Calculated properties

| crystal | space group | expt. | functional | remark | result |
|---|---|---|---|---|---|
| half-Heusler MgAuSn | F-43m | a = 6.41 Å (filled zinc blende type) | PBEsol | - | density 8.550 g/cm³; mean distance to the nearest neighbour 2.778 Å; lattice constant a 6.416 Å; mean distance from the Mg site to its 4 nearest neighbours 2.778 Å |
| tetragonal Mg3Cd3Se2S4 | P-4m2 | - | r²SCAN+rVV10 | - | density 3.89 g/cm³; energy above competing phases 39 meV/atom; cohesive energy 3.45 eV/atom |
| rhombohedral MgZnTe2 | R3m | - | PBEsol | without LO-TO splitting | top optical phonon 265 cm-1 |
| orthorhombic In2VI4 | Pbam | - | PBE | - | largest atomic moment 2.61 μB; magnetisation 0.12 T; lead of parallel spins over the best other order 0.0 meV per magnetic atom |